When tetragonal SrPbSn₂O₆ [I4̄2m, tetragonal] (+3% (100) biaxial strain) is calculated with r²SCAN (remark: doubtful: two programs disagree under PBEsol), the energy relative to the unstrained structure is 20.61 meV atom⁻¹.
We ran r2SCAN+U on tetragonal FrEu₂Cr₂F₁₁ [I4/mmm, tetragonal] and found that its mean Eu spin moment together with the spin it induces in its surroundings is 6.99 μ_B and its mean Cr spin moment together with the spin it induces in its surroundings is 2.99 μ_B.
When hexagonal BaSrAs₂ [P6̄2m, hexagonal] is calculated with r2SCAN+rVV10, the dNN(As–As) is 2.51 Å, the Sr–As nearest-neighbor distance is 3.18 Å and the Ba–As nearest-neighbor distance is 3.29 Å.
We ran r²SCAN on orthorhombic Y₄Pt₃Si [Pmm2, orthorhombic] and found that its Pt–Si nearest-neighbor distance is 2.66 Å, its dNN(Pt–Pt) is 2.82 Å and its Y–Pt nearest-neighbor distance is 2.91 Å.
We ran r²SCAN on trigonal BaPtRuO₆ [P312, trigonal] (evaluated at temperature T = 600 K) and found that its median heat-carrier speed in the least thermally conductive direction is 1.5 km/s and its median lifetime of heat-carrying phonons along the direction of lowest thermal conductivity is 5.1 ps.
When monoclinic Cu₂HfO₃ [P2₁/c, monoclinic] is calculated with r²SCAN, the magnetization M is 0.00 μB/atom.
When the (101̄0) face of hexagonal Zr₃Ni₂PdAl₃ [P6̄2m, hexagonal] (terminated by half a plane of ZrPdAl over Al) is calculated with r²SCAN, the average surface energy of the two slab faces is 2.13 J m-2 and the average of the principal surface stresses (mean of both faces, tension positive) is 1.8 N/m.
When NaAgMnTe2 [P3m1] is calculated with HSE06, the computed lowest direct bandgap is 1.78 eV and the computed electronic band gap Eg with SOC included is 1.62 eV.